First-principles data

TiFeRhGa (1 0 0) surface in F-43m, outermost layer TiGa, subsurface FeRh by DFT (r2SCAN) => work function 3.93 eV